Computed values

Li₂Zr₂IrPtAlSn in R3m, No. 160 was studied in HSEsol, where its computed least direct gap equals 1.96 eV, its computed band gap with spin-orbit coupling equals 1.93 eV, its density equals 9.52 g/cm³ and its energy above competing phases equals 3 meV/atom.
Within r2SCAN+U, CuNiO₂ in P6₃/mmc, No. 194 is found to have a plasma frequency of 3.10 eV, a rms Fermi velocity of 3.19 ×10⁵ m/s, a resistivity times mean free path of 17.2 ×10⁻¹⁶ Ω m², a lowest plasma frequency of 2.91 eV, a highest plasma frequency of 3.19 eV and a resistivity times mean free path along best axis of 16.0 ×10⁻¹⁶ Ω m².
CaNiRh₂C in P4/mmm, No. 123 was studied in r²SCAN, where its electrons per atom (filled shells, Ni 3d) equals 8.8, its band centre from the Fermi level (filled shells, Ni 3d) equals -1.86 eV, its electrons per atom (filled shells, Rh 4d) equals 8.3, its band centre from the Fermi level (filled shells, Rh 4d) equals -2.65 eV, its electrons per atom (filled shells, C 2p) equals 3.3 and its band centre from the Fermi level (filled shells, C 2p) equals -5.57 eV.
Within r²SCAN, CuAg₂Zn in Imm2, No. 44 is found to have a mean Bader basin volume (Cu) of 12.9 Å³, a mean Bader basin volume (Ag) of 17.0 Å³ and a mean Bader basin volume (Zn) of 12.7 Å³.